First-principles data

crystal & symmetry & system & theory & remark & result \\
\hline
monoclinic InAl2N3 & Cc, #9 & electrons as charge carriers & r²SCAN + spin-orbit coupling & - & Seebeck coefficient S at T = 600 K and doping concentration 1e+18 cm⁻³ -407 μV K⁻¹; Seebeck coefficient S at T = 600 K and doping concentration 1e+19 cm⁻³ -217 μV K⁻¹; Seebeck coefficient S at T = 600 K and doping concentration 1e+20 cm⁻³ -74 μV K⁻¹ \\
tetragonal V7Ga & I4/mmm, #139 & - & DFT (r2SCAN) & - & electric field gradient Vzz at Ga 1.47 ×10²¹ V/m²; EFG asymmetry (Ga) 0.00; Ga quadrupolar coupling magnitude 6.07 MHz; position of the highest-frequency peak in the gallium NQR spectrum 3.03 MHz \\
tetragonal CaCu4Ga8 & I4/mmm, #139 & - & DFT (r2SCAN) & - & Cu–Ga nearest-neighbor distance 2.56 angstrom; Ca–Ga nearest-neighbor distance 3.04 angstrom \\
I4/mmm VNi3(112)/Fm-3m PbSe(111) junction & - & - & r²SCAN+rVV10 & this method failed a lab check: work of separation & W_sep 1.52 J/m² \\
orthorhombic Nb3V5 & Cmmm, #65 & - & DFT (r2SCAN) & - & heat of formation 0.0 eV per atom \\
tetragonal BaRhGe3 & I4mm, #107 & (100)-oriented surface, terminated by BaRhGe3 over BaRhGe3 & DFT (r2SCAN) & - & work function Φ 3.5 eV \\
monoclinic Zr2FeSi2 & C2/m, #12 & uniaxial strain ∥ [001]: -1.5% & PET-OMat-S (machine-learned potential) & - & V/N 16 A^3/atom \\
orthorhombic HfZrSi2 & Pmn21, #31 & - & DFT (r2SCAN) & - & average Bader volume of Hf 14.8 Å^3; average Bader volume of Zr 14.8 Å^3; average Bader volume of Si 19.8 Å^3 \\
Cu2ZrSe2S & C2/m & - & r²SCAN + spin-orbit coupling & The undoped crystal's own electrons and holes change the coefficient by 10 μV/K or more up to 10¹⁸ per cm³ at 600 K and up to 10¹⁹ at 900 K, and the second set's often at heavier doping and lower temperature too. Those values hang on the gap, and on giving electrons and holes the same relaxation time. r2SCAN usually makes a gap too narrow & smallest principal value of intrinsic σ/τ at 300 K 3.4e-06 ×10¹⁸ per Ω m s; smallest principal value of intrinsic σ/τ at 600 K 0.0040 ×10¹⁸ per Ω m s; smallest principal value of intrinsic σ/τ at 900 K 0.053 ×10¹⁸ per Ω m s \\
rhombohedral RbNa2Au3Bi2 & R-3m, #166 & - & r²SCAN+rVV10 & - & net magnetic moment μ 0.0 μB per atom \\
tetragonal Ni12PtGa3 & P4/mmm, #123 & - & DFT (r2SCAN) & - & modulus of the Pt atomic spin moment with SO coupling 0.36 μB; net spin moment with SOC 5.19 μB per formula unit \\
Y4SbTeSe2 & P2/m & - & r²SCAN+rVV10 & - & DOS at the Fermi level (SOC included) 0.40 per eV per atom \\